First-principles data

Compound; Space group; System; Functional; Remark; Result
FeAl3O6; R3; temperature: 300, grain: 20, mass of: Fe, mass: 27.0; Boltzmann equation in r²SCAN+U, with Fe's mass set to 27; without scattering by spins; "b-axis κL at room temperature (r2SCAN+U, phonon BTE, one element's mass altered) 23.95 W m⁻¹ K⁻¹; phonon thermal conductivity in the c direction at room temperature from the BTE with r2SCAN+U force constants and an artificial mass for one element 23.77 W m⁻¹ K⁻¹; orientation-averaged lattice thermal conductivity κ_lat with boundary scattering in 20 nm grains and a modified mass for one element (r²SCAN+U, BTE, T = 300 K) 8.85 W m⁻¹ K⁻¹"
Fe2VF6; P4_2/mnm; temperature: 300, grain: 50, mass of: V, mass: 184.0; Boltzmann equation in r²SCAN+U, with V's mass set to 184; without scattering by spins; "b-axis κL at room temperature (r2SCAN+U, phonon BTE, one element's mass altered) 6.44 W m⁻¹ K⁻¹; phonon thermal conductivity in the c direction at room temperature from the BTE with r2SCAN+U force constants and an artificial mass for one element 7.14 W m⁻¹ K⁻¹; orientation-averaged lattice thermal conductivity κ_lat with boundary scattering in 50 nm grains and a modified mass for one element (r²SCAN+U, BTE, T = 300 K) 3.76 W m⁻¹ K⁻¹"